crystal & space group & case & theory & remark & result \\
\hline
θ-Al$_2$O$_3$ & - & Be-for-Al substitution (Be$_\text{Al}$), site 4i at 0.09 0 0.3 & r2SCAN with HSE06 band edges & further charges may be stable & spectral width of the emission at room temperature (e⁻ capture, initial q = 0) 0.84 eV \\
La4Al2O9 & P21/c & La on Al's site, site 4e at 0.15 0.19 0.62 & r2SCAN with HSE06 band edges & - & spectral width of the emission at room temperature (e⁻ capture, initial q = +1) 0.74 eV \\
Y$_2$Mo$_4$O$_{15}$ & P2$_1$/c, monoclinic & Mo self-interstitial (Mo$_\text{i}$) & r2SCAN with HSE06 band edges & - & spectral width of the emission at room temperature (e⁻ capture, initial q = +4) 0.57 eV \\
Bi$_6$TeO$_{12}$ & R$\bar{3}$, rhombohedral & N-for-O substitution (N$_\text{O}$), site 18f at 0.04 0.17 0.88 & r2SCAN+rVV10 with HSE06 band edges & - & spectral width of the emission at room temperature (e⁻ capture, initial q = 0) 0.53 eV \\
Ba$_4$In$_2$Te$_2$Se$_5$ & P4/mbm, tetragonal & Ba vacancy defect (Vac$_\text{Ba}$), site 4g at 0.15 0.66 0 & r2SCAN+rVV10 with HSE06 band edges & further charges may be stable & spectral width of the emission at room temperature (e⁻ capture, initial q = -1) 0.29 eV \\
Zn2BeO3 & Imm2 & Zn vacancy & r2SCAN with HSE06 band edges & - & spectral width of the emission at room temperature (e⁻ capture, initial q = -1) 0.69 eV \\
Cd$_2$GeSiP$_4$ & I$\bar{4}$, tetragonal & Ge-on-Cd antisite defect (Ge$_\text{Cd}$), site 2a at 0 0 0 & r2SCAN with HSE06 band edges & - & 300 K emission peak width (FWHM) for capture of a VBM hole by the 0 charge state 0.31 eV \\
CdSnF$_6$ & R$\bar{3}$, rhombohedral & F self-interstitial (F$_\text{i}$) & r2SCAN with HSE06 band edges & - & spectral width of the emission at room temperature (e⁻ capture, initial q = 0) 0.99 eV \\
Hf$_3$O$_3$N$_2$ & Cm, monoclinic & Hf self-interstitial (Hf$_\text{i}$) & r2SCAN with HSE06 band edges & - & 300 K emission peak width (FWHM) for capture of a VBM hole by the +3 charge state 0.54 eV \\
SrMgP$_3$O$_2$N$_5$ & P2$_1$/c, monoclinic & Sr vacancy defect (Vac$_\text{Sr}$) & r2SCAN with HSE06 band edges & - & spectral width of the emission at room temperature (e⁻ capture, initial q = -1) 0.70 eV \\
cubic La$_2$O$_3$ & - & O vacancy defect (Vac$_\text{O}$) & DFT-HSE06 & - & 300 K emission peak width (FWHM) for capture of a VBM hole by the +1 charge state 0.51 eV \\
Sr$_5$CaAl$_2$O$_8$F$_2$ & Fmm2, orthorhombic & Li-for-Ca substitution (Li$_\text{Ca}$) & r2SCAN with HSE06 band edges & further charges may be stable & spectral width of the emission at room temperature (e⁻ capture, initial q = 0) 0.74 eV \\
SrSiO3 & Pm-3m & interstitial O & r2SCAN with HSE06 band edges & - & 300 K emission peak width (FWHM) for capture of a VBM hole by the -2 charge state 0.92 eV \\
BaSb2O6 & P-31m & W on Sb's site & r2SCAN with HSE06 band edges & - & 300 K emission peak width (FWHM) for capture of a VBM hole by the 0 charge state 0.62 eV \\
9R perovskite BaSiO$_3$ & - & C-for-O substitution (C$_\text{O}$), site 9e at 0.5 0 0 & r2SCAN with HSE06 band edges & further charges may be stable & 300 K emission peak width (FWHM) for capture of a VBM hole by the -1 charge state 0.73 eV \\
Mg3WO6 & R-3 & Mn on Mg's site & r2SCAN with HSE06 band edges & further charges may be stable & spectral width of the emission at room temperature (e⁻ capture, initial q = +2) 0.75 eV \\
Pr$_5$Si$_2$O$_8$(SeO$_3$)$_3$F & P$\bar{1}$, triclinic & Pr vacancy defect (Vac$_\text{Pr}$), site 2i at 0.35 0.47 0.26 & r2SCAN with HSE06 band edges & further charges may be stable & spectral width of the emission at room temperature (e⁻ capture, initial q = -2) 0.74 eV \\
Y4Zr3O12 & P-1 & Zr on Y's site, site 2i at 0.39 0.7 0.87 & r2SCAN with HSE06 band edges & further charges may be stable & 300 K emission peak width (FWHM) for capture of a VBM hole by the 0 charge state 0.64 eV \\
ordered inverse spinel Mg$_2$TiO$_4$ & - & Al-for-Mg substitution (Al$_\text{Mg}$), site 4a at 0 0.25 0 & r2SCAN with HSE06 band edges & further charges may be stable & 300 K emission peak width (FWHM) for capture of a VBM hole by the 0 charge state 0.68 eV \\
Ta$_4$Co$_5$As$_5$ & I$\bar{4}$, tetragonal & P-for-As substitution (P$_\text{As}$), site 8g at 0.09 0.21 0.75 & r2SCAN with HSE06 band edges & - & spectral width of the emission at room temperature (e⁻ capture, initial q = +1) 0.32 eV \\
Bi2Se3 & C2/m & Sn on Bi's site, site 4i at 0.02 0 0.29 & r2SCAN+rVV10 with HSE06 band edges & further charges may be stable & 300 K emission peak width (FWHM) for capture of a VBM hole by the -1 charge state 0.26 eV \\
BaGaF5 & P212121 & Mg on Ga's site & r2SCAN with HSE06 band edges & further charges may be stable & spectral width of the emission at room temperature (e⁻ capture, initial q = 0) 0.99 eV \\
zinc-blende ZnSe & F-43m & W on Zn's site & DFT-HSE06 & - & spectral width of the emission at room temperature (e⁻ capture, initial q = +2) 0.33 eV \\
Nb$_3$TeI$_7$ & P3m1, trigonal & O-for-I substitution (O$_\text{I}$), site 3d at 0.83 0.17 0.74 & r2SCAN+rVV10 with HSE06 band edges & - & 300 K emission peak width (FWHM) for capture of a VBM hole by the -1 charge state 0.28 eV \\
C-type Lu$_2$Si$_2$O$_7$ & - & Al-for-Si substitution (Al$_\text{Si}$) & r2SCAN with HSE06 band edges & - & spectral width of the emission at room temperature (e⁻ capture, initial q = 0) 0.61 eV \\
3R-MoSeS & R3m, rhombohedral & F-for-S substitution (F$_\text{S}$) & r2SCAN+rVV10 with HSE06 band edges & - & 300 K emission peak width (FWHM) for capture of a VBM hole by the 0 charge state 0.32 eV \\
Sr2MgBiSb & Cmc21 & Fe on Mg's site & r2SCAN+rVV10 with HSE06 band edges & - & spectral width of the emission at room temperature (e⁻ capture, initial q = +1) 0.26 eV \\
YMo$_2$SbO$_9$ & C2/c, monoclinic & Zr-for-Y substitution (Zr$_\text{Y}$), site 4e at 0 0.67 0.25 & r2SCAN with HSE06 band edges & further charges may be stable & 300 K emission peak width (FWHM) for capture of a VBM hole by the 0 charge state 0.69 eV \\
orthorhombic ZnSiN$_2$ & Pna2$_1$, orthorhombic & C-for-N substitution (C$_\text{N}$), site 4a at 0.11 0.15 0.41 & r2SCAN with HSE06 band edges & - & spectral width of the emission at room temperature (e⁻ capture, initial q = 0) 0.54 eV \\
weberite-type Ca$_2$Sb$_2$O$_7$ & - & Sb-on-Ca antisite defect (Sb$_\text{Ca}$), site 4a at 0 0 0 & r2SCAN with HSE06 band edges & further charges may be stable & spectral width of the emission at room temperature (e⁻ capture, initial q = +3) 0.64 eV \\
LiNb$_6$Cl$_{19}$ & Pmma, orthorhombic & O-for-Cl substitution (O$_\text{Cl}$), site 4j at 0.05 0.5 0.34 & r2SCAN+rVV10 with HSE06 band edges & - & 300 K emission peak width (FWHM) for capture of a VBM hole by the -1 charge state 0.32 eV \\
ordered In$_{0.25}$Ga$_{1.75}$O$_3$ & P$\bar{1}$, triclinic & O vacancy defect (Vac$_\text{O}$), site 2i at 0.06 0.27 0.04 & r2SCAN with HSE06 band edges & further charges may be stable & 300 K emission peak width (FWHM) for capture of a VBM hole by the 0 charge state 0.62 eV \\